Simulation summary

We ran r2SCAN+rVV10 with HSE06 band edges on oxygen substituting for selenium in orthorhombic yttrium sesquiselenide (space group Fddd) (site 16e at 0.37 0.12 0.12, in the growth that favours it most) and found that its formation energy in the 0 charge state with the Fermi level at the valence band maximum is 1.25 eV. When Na6PbO5 (space group I4mm) is calculated with r2SCAN, the piezoelectric stress coefficient e_33 maximized over crystal orientation is 0.47 C/m², the largest longitudinal piezoelectric modulus d is 5.4 pC/N, the maximum shear piezoelectric coefficient d is 4.8 pC/N, the absolute value of the hydrostatic piezoelectric modulus d_h is 3.5 pC/N, the maximum longitudinal piezoelectric voltage coefficient g_33* is 68.7 mV m/N and the maximum thickness-mode electromechanical coupling coefficient k_t² is 2.8 %. We ran r2SCAN on Y4AgGa12 (space group Im-3m) (remark: metallic, and in good metals electrons carry most of the heat) and found that its bulk-to-shear modulus ratio is 1.70, its speed of sound (longitudinal) is 4.63 km/s, its S-wave velocity V_S is 2.66 km/s, its Debye-averaged speed of sound is 2.95 km/s, its Debye temperature is 329 K and its minimum lattice contribution to the thermal conductivity is 0.78 W/mK. When O vacancy in cerussite (PbCO3) (space group Pnma) (site 8d at 0.09 0.04 0.82, in the growth that favours it most) is calculated with r2SCAN with HSE06 band edges (remark: further charges may be stable), the formation energy with the Fermi level at midgap is 1.59 eV. We ran PBEsol on rocksalt magnesium selenide (+4.5% biaxial strain in the (110) plane, other dimensions held) and found that its lowest Γ-point phonon frequency excluding acoustic modes (imaginary reported as negative) is 105.7 cm-1, its ε_∞ (isotropic average) is 6.861 and its polarization-averaged long-wavelength refractive index is 2.619. Experimentally, unstrained MgSe (rock salt, Fm-3m) has an electronic permittivity of 5.9 and a refractive index of 2.44 (at 589 nm). We ran r2SCAN on cubic Ag2Mg2F7 (space group Fd-3m) and found that its average atomic basin volume of silver from Bader analysis is 16.4 Å^3, its average atomic basin volume of magnesium from Bader analysis is 4.4 Å^3 and its average atomic basin volume of fluorine from Bader analysis is 13.4 Å^3. When F-43m ScNiBi(110) on Fm-3m KI(110) is calculated with r2SCAN+rVV10 with HSE06 band edges, the valence band offset E_v(film) − E_v(substrate) is 3.84 eV and the conduction band offset E_c(film) − E_c(substrate) is -0.67 eV. We ran r2SCAN on trigonal BaTaSbO6 (space group P-31c) and found that its E_above_hull is 42 meV atom⁻¹, its E_coh per atom is 5.92 eV per atom, its calculated density is 6.26 g/cm^3 and its ΔH_f (incl. SOC) is -2.631 eV per atom. We ran r2SCAN+U on triclinic NaV4O8 (space group P-1) (remark: the magnetic order is undecided) and found that its max. atomic moment is 1.38 Bohr magnetons, its J_s is 0.40 T and its lowest energy among non-FM spin configurations, referenced to FM is 2 meV per magnetic atom. When rhombohedral Zn2GaCr3Te8 (space group R-3m) is calculated with r2SCAN+rVV10, the closest Zn–Te contact distance is 2.63 Å, the closest Cr–Te contact distance is 2.73 Å and the closest Ga–Te contact distance is 2.79 Å. We ran HSE06 on tetragonal Ba3SrS4(0 0 1) surface (space group P4/mmm) (BaS-terminated, with BaS and SrS beneath, from the bulk band edges) and found that its CBM depth below vacuum is 1.81 eV. We ran r2SCAN+U on orthorhombic CuRu2O6 (space group Immm) and found that its calculated density is 6.11 g/cm^3 and its decomposition energy (negative if stable) is 22 meV atom⁻¹.